According to r2SCAN+rVV10, Ca4Mg[B4O6(OH)6](CO3)2 (space group C2/m, No. 12) has a principal component of the electric field gradient at the calcium site of -2.15 ×10²¹ V/m², a calcium electric field gradient (EFG) asymmetry parameter of 0.82, a modulus of the calcium nuclear quadrupole coupling e²Qq/h of 2.12 MHz, a highest pure quadrupole resonance frequency of calcium of 0.423 MHz, a principal component of the electric field gradient at the magnesium site of 2.16 ×10²¹ V/m² and a magnesium electric field gradient (EFG) asymmetry parameter of 0.85. According to r²SCAN, BaCaAg3 intermetallic (space group Cmcm, No. 63) has a principal component of the electric field gradient at the barium site of 0.55 ×10²¹ V/m², a barium electric field gradient (EFG) asymmetry parameter of 0.74, a modulus of the barium nuclear quadrupole coupling e²Qq/h of 3.13 MHz, a highest pure quadrupole resonance frequency of barium of 1.70 MHz, a principal component of the electric field gradient at the calcium site of 0.32 ×10²¹ V/m² and a calcium electric field gradient (EFG) asymmetry parameter of 0.77. According to r²SCAN, Ho4O4(BO3)Cl (space group P21/c, No. 14) has a principal component of the electric field gradient at the boron site of 2.80 ×10²¹ V/m², a boron electric field gradient (EFG) asymmetry parameter of 0.06, a modulus of the boron nuclear quadrupole coupling e²Qq/h of 2.75 MHz, a highest pure quadrupole resonance frequency of boron of 1.38 MHz, a principal component of the electric field gradient at the chlorine site of 3.42 ×10²¹ V/m² and a chlorine electric field gradient (EFG) asymmetry parameter of 0.31. At the r2SCAN+rVV10 level, Bi5Ga3Cl12 (space group R-3c) shows a principal component of the electric field gradient at the gallium site of 2.17 ×10²¹ V/m², a gallium electric field gradient (EFG) asymmetry parameter of 0.71, a modulus of the gallium nuclear quadrupole coupling e²Qq/h of 8.99 MHz and a highest pure quadrupole resonance frequency of gallium of 4.86 MHz. According to r²SCAN, KCrHfS4 (potassium chromium hafnium sulfide) (space group P2/m, No. 10) has a principal component of the electric field gradient at the potassium site of -2.74 ×10²¹ V/m², a potassium electric field gradient (EFG) asymmetry parameter of 0.32, a modulus of the potassium nuclear quadrupole coupling e²Qq/h of 4.00 MHz, a highest pure quadrupole resonance frequency of potassium of 2.03 MHz, a principal component of the electric field gradient at the chromium site of 1.25 ×10²¹ V/m² and a chromium electric field gradient (EFG) asymmetry parameter of 0.77. At the r2SCAN+rVV10 level, Rb2(OH)I (space group P21/m, No. 11) shows a principal component of the electric field gradient at the oxygen site of 14.2 ×10²¹ V/m², an oxygen electric field gradient (EFG) asymmetry parameter of 0.04, a modulus of the oxygen nuclear quadrupole coupling e²Qq/h of 8.77 MHz, a highest pure quadrupole resonance frequency of oxygen of 2.63 MHz, a principal component of the electric field gradient at the hydrogen site of 4.56 ×10²¹ V/m² and a hydrogen electric field gradient (EFG) asymmetry parameter of 0.00. At the r2SCAN+rVV10 level, Hg2GaBr (mercury gallium bromide) (space group P21/m, No. 11) shows a principal component of the electric field gradient at the gallium site of -3.98 ×10²¹ V/m², a gallium electric field gradient (EFG) asymmetry parameter of 0.02, a modulus of the gallium nuclear quadrupole coupling e²Qq/h of 16.4 MHz, a highest pure quadrupole resonance frequency of gallium of 8.22 MHz, a principal component of the electric field gradient at the bromine site of -2.03 ×10²¹ V/m² and a bromine electric field gradient (EFG) asymmetry parameter of 0.50. At the r2SCAN+rVV10 level, K2CuVSe4 (space group Fddd) shows a principal component of the electric field gradient at the potassium site of 0.42 ×10²¹ V/m², a potassium electric field gradient (EFG) asymmetry parameter of 0.58, a modulus of the potassium nuclear quadrupole coupling e²Qq/h of 0.613 MHz, a highest pure quadrupole resonance frequency of potassium of 0.323 MHz, a principal component of the electric field gradient at the copper site of -1.23 ×10²¹ V/m² and a copper electric field gradient (EFG) asymmetry parameter of 0.51. At the r²SCAN level, YCo2Ga2B (yttrium cobalt gallium boride) (space group P4/mmm, No. 123) shows a principal component of the electric field gradient at the gallium site of -0.02 ×10²¹ V/m², a principal component of the electric field gradient at the boron site of 1.61 ×10²¹ V/m², a boron electric field gradient (EFG) asymmetry parameter of 0.00, a modulus of the boron nuclear quadrupole coupling e²Qq/h of 1.58 MHz and a highest pure quadrupole resonance frequency of boron of 0.788 MHz. At the r2SCAN+rVV10 level, TiMoBi (space group Cmcm) shows a principal component of the electric field gradient at the titanium site of 1.23 ×10²¹ V/m², a titanium electric field gradient (EFG) asymmetry parameter of 0.13, a modulus of the titanium nuclear quadrupole coupling e²Qq/h of 7.36 MHz, a highest pure quadrupole resonance frequency of titanium of 1.57 MHz, a principal component of the electric field gradient at the molybdenum site of 4.51 ×10²¹ V/m² and a molybdenum electric field gradient (EFG) asymmetry parameter of 0.03. At the r²SCAN level, BaYMgNbO6 (space group P1, No. 1) shows a principal component of the electric field gradient at the magnesium site of -0.68 ×10²¹ V/m², a magnesium electric field gradient (EFG) asymmetry parameter of 0.19, a modulus of the magnesium nuclear quadrupole coupling e²Qq/h of 3.28 MHz, a highest pure quadrupole resonance frequency of magnesium of 0.978 MHz, a principal component of the electric field gradient at the niobium site of 1.88 ×10²¹ V/m² and a niobium electric field gradient (EFG) asymmetry parameter of 0.62. At the r²SCAN level, Ba5Ca2Ta3O15 (barium calcium tantalum oxide) (space group I4/m, No. 87) shows a principal component of the electric field gradient at the calcium site of 1.43 ×10²¹ V/m², a calcium electric field gradient (EFG) asymmetry parameter of 0.30, a modulus of the calcium nuclear quadrupole coupling e²Qq/h of 1.41 MHz and a highest pure quadrupole resonance frequency of calcium of 0.299 MHz. At the r²SCAN level, tetragonal molybdenum nickel boride shows a principal component of the electric field gradient at the molybdenum site of -4.25 ×10²¹ V/m², a molybdenum electric field gradient (EFG) asymmetry parameter of 0.16, a modulus of the molybdenum nuclear quadrupole coupling e²Qq/h of 2.26 MHz, a highest pure quadrupole resonance frequency of molybdenum of 0.675 MHz, a principal component of the electric field gradient at the nickel site of -2.06 ×10²¹ V/m² and a nickel electric field gradient (EFG) asymmetry parameter of 0.00. At the r²SCAN level, Zr3NiS (zirconium nickel sulfide) (space group Pnma, No. 62) shows a principal component of the electric field gradient at the nickel site of -6.07 ×10²¹ V/m², a nickel electric field gradient (EFG) asymmetry parameter of 0.48, a modulus of the nickel nuclear quadrupole coupling e²Qq/h of 23.8 MHz, a highest pure quadrupole resonance frequency of nickel of 12.3 MHz, a principal component of the electric field gradient at the sulfur site of -2.07 ×10²¹ V/m² and a sulfur electric field gradient (EFG) asymmetry parameter of 0.90. According to r2SCAN+U, nickel(III) sulfate (Ni2(SO4)3) (space group R-3, No. 148) has a principal component of the electric field gradient at the sulfur site of 1.77 ×10²¹ V/m², a sulfur electric field gradient (EFG) asymmetry parameter of 0.20, a modulus of the sulfur nuclear quadrupole coupling e²Qq/h of 2.96 MHz and a highest pure quadrupole resonance frequency of sulfur of 1.49 MHz. According to r2SCAN+rVV10, KSrPSe4 (space group P21/m, No. 11) has a principal component of the electric field gradient at the potassium site of 0.93 ×10²¹ V/m², a potassium electric field gradient (EFG) asymmetry parameter of 0.95, a modulus of the potassium nuclear quadrupole coupling e²Qq/h of 1.36 MHz, a highest pure quadrupole resonance frequency of potassium of 0.778 MHz, a principal component of the electric field gradient at the strontium site of -3.18 ×10²¹ V/m² and a strontium electric field gradient (EFG) asymmetry parameter of 0.63. According to r²SCAN, SrMg5Sn2 intermetallic (space group Immm, No. 71) has a principal component of the electric field gradient at the strontium site of 4.04 ×10²¹ V/m², a strontium electric field gradient (EFG) asymmetry parameter of 0.04, a modulus of the strontium nuclear quadrupole coupling e²Qq/h of 29.8 MHz, a highest pure quadrupole resonance frequency of strontium of 4.96 MHz, a principal component of the electric field gradient at the tin site of -3.94 ×10²¹ V/m² and a tin electric field gradient (EFG) asymmetry parameter of 0.59. According to r²SCAN, SrCa2Mg intermetallic (space group P4mm, No. 99) has a principal component of the electric field gradient at the strontium site of -1.33 ×10²¹ V/m², a strontium electric field gradient (EFG) asymmetry parameter of 0.00, a modulus of the strontium nuclear quadrupole coupling e²Qq/h of 9.79 MHz, a highest pure quadrupole resonance frequency of strontium of 1.63 MHz and a principal component of the electric field gradient at the magnesium site of 0.03 ×10²¹ V/m². According to r2SCAN+rVV10, C8H5ClN2O6 (space group P-1, No. 2) has a principal component of the electric field gradient at the chlorine site of 38.4 ×10²¹ V/m², a chlorine electric field gradient (EFG) asymmetry parameter of 0.23, a modulus of the chlorine nuclear quadrupole coupling e²Qq/h of 75.8 MHz and a highest pure quadrupole resonance frequency of chlorine of 38.2 MHz. At the r2SCAN+U level, NaNpW2O8 (sodium neptunium tungsten oxide) (space group I-4, No. 82) shows a principal component of the electric field gradient at the sodium site of -0.29 ×10²¹ V/m², a sodium electric field gradient (EFG) asymmetry parameter of 0.26, a modulus of the sodium nuclear quadrupole coupling e²Qq/h of 0.733 MHz and a highest pure quadrupole resonance frequency of sodium of 0.371 MHz. According to r²SCAN, AgBiCr2O8 (silver bismuth chromium oxide) (space group I-4, No. 82) has a principal component of the electric field gradient at the silver site of -1.44 ×10²¹ V/m², a silver electric field gradient (EFG) asymmetry parameter of 0.00, a principal component of the electric field gradient at the bismuth site of 0.05 ×10²¹ V/m², a bismuth electric field gradient (EFG) asymmetry parameter of 0.00, a modulus of the bismuth nuclear quadrupole coupling e²Qq/h of 0.506 MHz and a highest pure quadrupole resonance frequency of bismuth of 0.084 MHz. At the r²SCAN level, Mg2PdAu (space group P4/mmm) shows a principal component of the electric field gradient at the magnesium site of -0.04 ×10²¹ V/m², a magnesium electric field gradient (EFG) asymmetry parameter of 0.00, a modulus of the magnesium nuclear quadrupole coupling e²Qq/h of 0.206 MHz, a highest pure quadrupole resonance frequency of magnesium of 0.062 MHz, a principal component of the electric field gradient at the palladium site of 1.68 ×10²¹ V/m² and a palladium electric field gradient (EFG) asymmetry parameter of 0.00. At the r²SCAN level, Y2MgNi4Ga3 (space group P-4m2) shows a principal component of the electric field gradient at the yttrium site of 3.80 ×10²¹ V/m², an yttrium electric field gradient (EFG) asymmetry parameter of 0.32, a principal component of the electric field gradient at the magnesium site of -0.67 ×10²¹ V/m², a magnesium electric field gradient (EFG) asymmetry parameter of 0.00, a modulus of the magnesium nuclear quadrupole coupling e²Qq/h of 3.21 MHz and a highest pure quadrupole resonance frequency of magnesium of 0.963 MHz. At the r²SCAN level, V5MnRu6 intermetallic (space group Cmmm, No. 65) shows a principal component of the electric field gradient at the manganese site of 0.43 ×10²¹ V/m², a manganese electric field gradient (EFG) asymmetry parameter of 0.95, a modulus of the manganese nuclear quadrupole coupling e²Qq/h of 3.46 MHz and a highest pure quadrupole resonance frequency of manganese of 0.924 MHz. At the r²SCAN level, NiAgSb2 (space group P-3m1) shows a principal component of the electric field gradient at the nickel site of -1.34 ×10²¹ V/m², a nickel electric field gradient (EFG) asymmetry parameter of 0.00, a modulus of the nickel nuclear quadrupole coupling e²Qq/h of 5.25 MHz, a highest pure quadrupole resonance frequency of nickel of 2.62 MHz, a principal component of the electric field gradient at the silver site of -6.85 ×10²¹ V/m² and a silver electric field gradient (EFG) asymmetry parameter of 0.00. At the r²SCAN level, Ca2Ni3AuGe4 (calcium nickel gold germanide) (space group P-4m2, No. 115) shows a principal component of the electric field gradient at the calcium site of 0.72 ×10²¹ V/m², a calcium electric field gradient (EFG) asymmetry parameter of 0.33, a modulus of the calcium nuclear quadrupole coupling e²Qq/h of 0.705 MHz and a highest pure quadrupole resonance frequency of calcium of 0.150 MHz. At the r2SCAN+rVV10 level, FrNa2TaSe4 (francium sodium tantalum selenide) (space group I-42m, No. 121) shows a principal component of the electric field gradient at the francium site of -5.46 ×10²¹ V/m², a francium electric field gradient (EFG) asymmetry parameter of 0.00, a principal component of the electric field gradient at the sodium site of 1.17 ×10²¹ V/m², a sodium electric field gradient (EFG) asymmetry parameter of 0.00, a modulus of the sodium nuclear quadrupole coupling e²Qq/h of 2.94 MHz and a highest pure quadrupole resonance frequency of sodium of 1.47 MHz. According to r²SCAN, KAg2ZnF5 (space group Immm) has a principal component of the electric field gradient at the potassium site of 1.48 ×10²¹ V/m², a potassium electric field gradient (EFG) asymmetry parameter of 0.54, a modulus of the potassium nuclear quadrupole coupling e²Qq/h of 2.15 MHz, a highest pure quadrupole resonance frequency of potassium of 1.13 MHz, a principal component of the electric field gradient at the silver site of 4.64 ×10²¹ V/m² and a silver electric field gradient (EFG) asymmetry parameter of 0.95. According to r²SCAN, Cu8Ge2Si (space group Immm, No. 71) has a principal component of the electric field gradient at the germanium site of 5.54 ×10²¹ V/m², a germanium electric field gradient (EFG) asymmetry parameter of 0.56, a modulus of the germanium nuclear quadrupole coupling e²Qq/h of 26.3 MHz, a highest pure quadrupole resonance frequency of germanium of 4.27 MHz, a principal component of the electric field gradient at the silicon site of -3.36 ×10²¹ V/m² and a silicon electric field gradient (EFG) asymmetry parameter of 0.20. At the r²SCAN level, Sr2Ga7Si (strontium gallium silicide) (space group P-4m2, No. 115) shows a principal component of the electric field gradient at the strontium site of 1.24 ×10²¹ V/m², a strontium electric field gradient (EFG) asymmetry parameter of 0.29, a modulus of the strontium nuclear quadrupole coupling e²Qq/h of 9.16 MHz, a highest pure quadrupole resonance frequency of strontium of 1.52 MHz, a principal component of the electric field gradient at the silicon site of -3.86 ×10²¹ V/m² and a silicon electric field gradient (EFG) asymmetry parameter of 0.00. According to r2SCAN+rVV10, RhPdBi6 intermetallic (space group C2/m, No. 12) has a principal component of the electric field gradient at the rhodium site of 0.93 ×10²¹ V/m², a rhodium electric field gradient (EFG) asymmetry parameter of 0.81, a principal component of the electric field gradient at the palladium site of -0.58 ×10²¹ V/m², a palladium electric field gradient (EFG) asymmetry parameter of 0.81, a modulus of the palladium nuclear quadrupole coupling e²Qq/h of 9.22 MHz and a highest pure quadrupole resonance frequency of palladium of 2.52 MHz. At the r2SCAN+rVV10 level, Rb2La2PaS6 (rubidium lanthanum protactinium sulfide) (space group C2/m, No. 12) shows a principal component of the electric field gradient at the rubidium site of -4.20 ×10²¹ V/m², a rubidium electric field gradient (EFG) asymmetry parameter of 0.14, a modulus of the rubidium nuclear quadrupole coupling e²Qq/h of 13.6 MHz, a highest pure quadrupole resonance frequency of rubidium of 6.80 MHz, a principal component of the electric field gradient at the lanthanum site of 8.10 ×10²¹ V/m² and a lanthanum electric field gradient (EFG) asymmetry parameter of 0.03.